ordered Zr0.5Ti2.5N2 (C2/m), Li_i defect; r2SCAN; Li binding energy (one added atom) -2.78 eV; insertion voltage V_ins (one Li atom added) -2.78 V; lattice volume expansion due to a single lithium interstitial 7.6 Å3; ΔM_tot of the cell on adding one Li atom 0.00 μ_B